| Formula | Symmetry | Functional | Remark | Total magnetic moment per formula unit [μB] |
|---|---|---|---|---|
| FeHgZr2 | P4/mmm | hybrid DFT (HSE06) | doubtful: it relaxed to a cell whose proportions differ from the given one's by over 8%; another spin order may be lower | 0.83 |
| InPF6 | R-3m | DFT (r2SCAN) | - | 0.00 |
| VH2P3O10 | P21/c | r2SCAN+U | the magnetic order is undecided | 2.00 |
| Li5BiS4 | P21/m | r2SCAN+rVV10 | - | 0.00 |
| orthorhombic perovskite Cl3CsSr | - | r2SCAN+rVV10 | - | 0.00 |
| BeHf12Ti35 | Amm2 | DFT (r2SCAN) | - | 0.00 |
| NbO8TaV2 | Immm | hybrid DFT (HSE06) | another spin order may be lower | 4.00 |
| AlGe2LuZn | P-3m1 | DFT (r2SCAN) | - | 0.00 |
| Mn2Ni5Pt | P4/mmm | BLYP | another spin order may be lower | 9.51 |
| rock-salt AgCl | Fm-3m | r2SCAN+rVV10 | - | 0.00 |
| Mn2Ni4SiZn | R-3m | DFT (PBEsol) | another spin order may be lower | 7.97 |
| NaNbB2O6 | C2/c | DFT (r2SCAN) | - | 0.00 |
| NiO3Rb3 | P21/c | DFT (r2SCAN) | - | 0.00 |
| Mn4NaO8 | C2/m | r2SCAN+U+rVV10 | the magnetic order is undecided | 5.00 |
| Ca3Ge12Lu5Ni4 | Pmmm | DFT (r2SCAN) | - | 0.00 |
| F6PuRb2 | R-3m | r2SCAN+rVV10 | the magnetic order is undecided | 4.00 |
| B2BaErO6 | R-3 | DFT (PBEsol) | another spin order may be lower | 4.0 |
| Ag2PtS4Zn | R-3m | r2SCAN+rVV10 | - | 0.00 |
| Pd2Ta | I4/mmm | DFT (LDA) | - | 0.00 |
| B2Ir2La | Fddd | DFT (r2SCAN) | - | 0.00 |
| NaRh2O4H | P-3m1 | DFT (r2SCAN) | - | 0.00 |
| CoFeP | P-62m | DFT (PBEsol) | - | 2.09 |
| MgO4Sc2 | Fd-3m | DFT (PBEsol) | - | 0.00 |
| F3O3PTh | Pc | DFT (r2SCAN) | - | 0.00 |